Calculated properties

Crystal, Symmetry, Theory, Unit-cell volume [Å³], Number of atoms in the cell
Cu3Te2, #99, HSE06, 99.42, 5